GaYCa2O (P4/mmm) by r2SCAN meta-GGA → Vzz(Ca) -2.79 ×10²¹ V/m², electric field gradient asymmetry η at the calcium nucleus 0.48, magnitude of e²qQ/h at the Ca site 2.75 MHz, highest Ca NQR frequency 0.575 MHz, Vzz(Y) -3.25 ×10²¹ V/m², electric field gradient asymmetry η at the yttrium nucleus 0.00